CdS (cadmium(II) sulfide) in R3m, #160
functional: r2SCAN + spin-orbit coupling
thermoelectric power of the undoped crystal parallel to the a axis at 900 K: -651 μV/K
Seebeck coefficient along c at zero doping and T = 900 K: -693 μV/K

Hg3Se2S in Cc
functional: r2SCAN + spin-orbit coupling
remark: The undoped crystal's own electrons and holes change the coefficient by 10 μV/K or more up to 10¹⁹ per cm³ at 300 K, up to 10²⁰ at 600 K and up to 10²⁰ at 900 K, and the second set's often at heavier doping and lower temperature too. Those values, of which some even have their sign reversed, hang on the gap, and on giving electrons and holes the same relaxation time. r2SCAN can close a real gap. HSE06 gives these bands no gap
Seebeck coefficient S of the undoped material at 300 K along the principal axis of lowest conductivity: -59 μV/K
Seebeck coefficient S of the undoped material at 600 K along the principal axis of lowest conductivity: -46 μV/K
Seebeck coefficient S of the undoped material at 900 K along the principal axis of lowest conductivity: -37 μV/K

Y3CuGeSe7 in P63, #173
functional: r2SCAN + spin-orbit coupling
Seebeck coefficient α at 900 K without doping: -449 μV/K

Cu2HgSiTeS3 in Cm, #8
functional: r2SCAN + spin-orbit coupling
remark: The undoped crystal's own electrons and holes change the coefficient by 10 μV/K or more up to 10¹⁸ per cm³ at 600 K and up to 10¹⁹ at 900 K, and the second set's often at heavier doping and lower temperature too. Those values, of which some even have their sign reversed, hang on the gap, and on giving electrons and holes the same relaxation time. r2SCAN usually makes a gap too narrow. HSE06 gives these bands a gap of 1.21 eV
Seebeck coefficient along the maximum-conductivity direction at zero doping and T = 300 K: -275 μV/K
Seebeck coefficient along the maximum-conductivity direction at zero doping and T = 600 K: -164 μV/K
Seebeck coefficient along the maximum-conductivity direction at zero doping and T = 900 K: -136 μV/K
thermopower S at 300 K (undoped, direction of second-highest electrical conductivity): -608 μV/K
thermopower S at 600 K (undoped, direction of second-highest electrical conductivity): -374 μV/K
thermopower S at 900 K (undoped, direction of second-highest electrical conductivity): -282 μV/K

ZrTi2Ni4As4 in Pm, #6
functional: HSE06 + spin-orbit coupling
Seebeck coefficient α at 300 K without doping: 0 μV/K
Seebeck coefficient α at 600 K without doping: 1 μV/K
Seebeck coefficient α at 900 K without doping: 3 μV/K

monoclinic barium bismuthate in C2/m, #12
functional: r2SCAN + spin-orbit coupling
remark: The undoped crystal's own electrons and holes change the coefficient by 10 μV/K or more up to 10¹⁸ per cm³ at 300 K, up to 10²⁰ at 600 K and up to 10²⁰ at 900 K, and the second set's often at heavier doping and lower temperature too. Those values, of which some even have their sign reversed, hang on the gap, and on giving electrons and holes the same relaxation time. r2SCAN usually makes a gap too narrow. HSE06 gives these bands a gap of 0.59 eV
Seebeck coefficient S of the undoped material at 300 K along the principal axis of lowest conductivity: -312 μV/K
Seebeck coefficient S of the undoped material at 600 K along the principal axis of lowest conductivity: -154 μV/K
Seebeck coefficient S of the undoped material at 900 K along the principal axis of lowest conductivity: -106 μV/K

CoTaTe2 in P3m1, #156
functional: r2SCAN + spin-orbit coupling
remark: The undoped crystal's own electrons and holes change the coefficient by 10 μV/K or more up to 10¹⁹ per cm³ at 600 K and up to 10²⁰ at 900 K, and the second set's often at heavier doping and lower temperature too. Those values hang on the gap, and on giving electrons and holes the same relaxation time. r2SCAN usually makes a gap too narrow. HSE06 gives these bands a gap of 0.70 eV
thermoelectric power of the undoped crystal parallel to the a axis at 300 K: -277 μV/K
thermoelectric power of the undoped crystal parallel to the a axis at 600 K: -50 μV/K
thermoelectric power of the undoped crystal parallel to the a axis at 900 K: -2 μV/K
Seebeck coefficient along c at zero doping and T = 300 K: 209 μV/K
Seebeck coefficient along c at zero doping and T = 600 K: 133 μV/K
Seebeck coefficient along c at zero doping and T = 900 K: 98 μV/K

Pd(AsF6)2 in P-1, #2
functional: r2SCAN + spin-orbit coupling
remark: The undoped crystal's own electrons and holes change the coefficient by 10 μV/K or more up to 10¹⁹ per cm³ at 600 K and up to 10²⁰ at 900 K, and the second set's often at heavier doping and lower temperature too. Those values, of which some even have their sign reversed, hang on the gap, and on giving electrons and holes the same relaxation time. r2SCAN usually makes a gap too narrow. HSE06 gives these bands a gap of 2.97 eV; The holes are so heavy that they may hop rather than move in bands, which the calculation assumes
Seebeck coefficient α at 600 K without doping: -699 μV/K
Seebeck coefficient α at 900 K without doping: -504 μV/K

ordered Hg0.5Zn0.5Se in Pna21, #33
functional: HSE06 + spin-orbit coupling
thermoelectric power of the undoped crystal parallel to the a axis at 600 K: -625 μV/K
thermoelectric power of the undoped crystal parallel to the a axis at 900 K: -415 μV/K
intrinsic b-axis thermopower at 900 K: -434 μV/K
Seebeck coefficient along c at zero doping and T = 600 K: -699 μV/K
Seebeck coefficient along c at zero doping and T = 900 K: -460 μV/K

CaGaN in P4/nmm, #129
functional: HSE06 + spin-orbit coupling
Seebeck coefficient α at 300 K without doping: -3 μV/K
Seebeck coefficient α at 600 K without doping: -8 μV/K
Seebeck coefficient α at 900 K without doping: -12 μV/K

Ca2ZnPN in P21/m, #11
functional: HSE06 + spin-orbit coupling
Seebeck coefficient along the maximum-conductivity direction at zero doping and T = 900 K: 732 μV/K
thermopower S at 900 K (undoped, direction of second-highest electrical conductivity): -71 μV/K
Seebeck coefficient S of the undoped material at 900 K along the principal axis of lowest conductivity: -351 μV/K

Ba2Cd2As3 in C2/m, #12
functional: r2SCAN + spin-orbit coupling
remark: The undoped crystal's own electrons and holes change the coefficient by 10 μV/K or more up to 10¹⁹ per cm³ at 600 K and up to 10¹⁹ at 900 K, and the second set's often at heavier doping and lower temperature too. Those values, of which some even have their sign reversed, hang on the gap, and on giving electrons and holes the same relaxation time. r2SCAN usually makes a gap too narrow. HSE06 gives these bands a gap of 0.65 eV
Seebeck coefficient along the maximum-conductivity direction at zero doping and T = 300 K: 79 μV/K
Seebeck coefficient along the maximum-conductivity direction at zero doping and T = 600 K: 49 μV/K
Seebeck coefficient along the maximum-conductivity direction at zero doping and T = 900 K: 36 μV/K
thermopower S at 300 K (undoped, direction of second-highest electrical conductivity): -320 μV/K
thermopower S at 600 K (undoped, direction of second-highest electrical conductivity): -162 μV/K
thermopower S at 900 K (undoped, direction of second-highest electrical conductivity): -112 μV/K

Hg2ZnTe3 in Cc, #9
functional: HSE06 + spin-orbit coupling
Seebeck coefficient along the maximum-conductivity direction at zero doping and T = 300 K: -497 μV/K
Seebeck coefficient along the maximum-conductivity direction at zero doping and T = 600 K: -245 μV/K
Seebeck coefficient along the maximum-conductivity direction at zero doping and T = 900 K: -164 μV/K
thermopower S at 300 K (undoped, direction of second-highest electrical conductivity): -514 μV/K
thermopower S at 600 K (undoped, direction of second-highest electrical conductivity): -250 μV/K
thermopower S at 900 K (undoped, direction of second-highest electrical conductivity): -168 μV/K

Bi3InTe6 in R3m, #160
functional: HSE06 + spin-orbit coupling
thermoelectric power of the undoped crystal parallel to the a axis at 300 K: -51 μV/K
thermoelectric power of the undoped crystal parallel to the a axis at 600 K: -56 μV/K
thermoelectric power of the undoped crystal parallel to the a axis at 900 K: -72 μV/K

SrAgScSe3 in P21/m, #11
functional: HSE06 + spin-orbit coupling
Seebeck coefficient α at 900 K without doping: -169 μV/K

CuCd2GaS4 in Cm
functional: r2SCAN + spin-orbit coupling
remark: The undoped crystal's own electrons and holes change the coefficient by 10 μV/K or more up to 10¹⁸ per cm³ at 300 K, up to 10¹⁹ at 600 K and up to 10²⁰ at 900 K, and the second set's often at heavier doping and lower temperature too. Those values, of which some even have their sign reversed, hang on the gap, and on giving electrons and holes the same relaxation time. r2SCAN usually makes a gap too narrow. HSE06 gives these bands a gap of 1.13 eV
Seebeck coefficient α at 300 K without doping: -302 μV/K
Seebeck coefficient α at 600 K without doping: -166 μV/K
Seebeck coefficient α at 900 K without doping: -130 μV/K

CaAs3 in P-1, #2
functional: r2SCAN + spin-orbit coupling
remark: The undoped crystal's own electrons and holes change the coefficient by 10 μV/K or more up to 10¹⁹ per cm³ at 300 K, up to 10²⁰ at 600 K and up to 10²⁰ at 900 K, and the second set's often at heavier doping and lower temperature too. Those values, of which some even have their sign reversed, hang on the overlap, and on giving electrons and holes the same relaxation time. r2SCAN can close a real gap
Seebeck coefficient along the maximum-conductivity direction at zero doping and T = 300 K: 41 μV/K
Seebeck coefficient along the maximum-conductivity direction at zero doping and T = 600 K: 37 μV/K
Seebeck coefficient along the maximum-conductivity direction at zero doping and T = 900 K: 2 μV/K
thermopower S at 300 K (undoped, direction of second-highest electrical conductivity): -23 μV/K
thermopower S at 600 K (undoped, direction of second-highest electrical conductivity): -46 μV/K
thermopower S at 900 K (undoped, direction of second-highest electrical conductivity): -37 μV/K

As2Se3 in C2/m
functional: HSE06 + spin-orbit coupling
Seebeck coefficient α at 600 K without doping: -525 μV/K
Seebeck coefficient α at 900 K without doping: -352 μV/K

Au2SnS3 in Cmc21
functional: r2SCAN + spin-orbit coupling
Seebeck coefficient α at 900 K without doping: -119 μV/K

SrIrIn4 in Pmma, #51
functional: r2SCAN + spin-orbit coupling
remark: The undoped crystal's own electrons and holes change the coefficient by 10 μV/K or more up to 10²¹ per cm³ at 300 K, up to 10²¹ at 600 K and up to 10²¹ at 900 K, and the second set's often at heavier doping and lower temperature too. Those values hang on the overlap, and on giving electrons and holes the same relaxation time. HSE06 gives these bands no gap
Seebeck coefficient along c at zero doping and T = 300 K: 2 μV/K
Seebeck coefficient along c at zero doping and T = 600 K: 0 μV/K
Seebeck coefficient along c at zero doping and T = 900 K: 0 μV/K

beta-Zr2N2S
functional: r2SCAN + spin-orbit coupling
remark: The undoped crystal's own electrons and holes change the coefficient by 10 μV/K or more up to 10¹⁸ per cm³ at 900 K, and the second set's often at heavier doping and lower temperature too. Those values hang on the gap, and on giving electrons and holes the same relaxation time. r2SCAN usually makes a gap too narrow. HSE06 gives these bands a gap of 1.43 eV
thermoelectric power of the undoped crystal parallel to the a axis at 600 K: -265 μV/K
thermoelectric power of the undoped crystal parallel to the a axis at 900 K: -217 μV/K
Seebeck coefficient along c at zero doping and T = 600 K: 299 μV/K

ZnPd2PtO6 in Cmmm, #65
functional: r2SCAN + spin-orbit coupling
remark: The undoped crystal's own electrons and holes change the coefficient by 10 μV/K or more up to 10²⁰ per cm³ at 300 K, up to 10²¹ at 600 K and up to 10²¹ at 900 K, and the second set's often at heavier doping and lower temperature too. Those values hang on the overlap, and on giving electrons and holes the same relaxation time. r2SCAN can close a real gap
Seebeck coefficient α at 300 K without doping: 77 μV/K
Seebeck coefficient α at 600 K without doping: 77 μV/K
Seebeck coefficient α at 900 K without doping: 69 μV/K

BiIrTe in P213, #198
functional: HSE06 + spin-orbit coupling
Seebeck coefficient α at 600 K without doping: 299 μV/K
Seebeck coefficient α at 900 K without doping: 150 μV/K

CaPt3O6 in Cmmm, #65
functional: r2SCAN + spin-orbit coupling
remark: The undoped crystal's own electrons and holes change the coefficient by 10 μV/K or more up to 10¹⁸ per cm³ at 300 K, up to 10²⁰ at 600 K and up to 10²⁰ at 900 K, and the second set's often at heavier doping and lower temperature too. Those values hang on the gap, and on giving electrons and holes the same relaxation time. r2SCAN usually makes a gap too narrow. HSE06 gives these bands a gap of 1.02 eV
Seebeck coefficient along c at zero doping and T = 300 K: 517 μV/K
Seebeck coefficient along c at zero doping and T = 600 K: 313 μV/K
Seebeck coefficient along c at zero doping and T = 900 K: 225 μV/K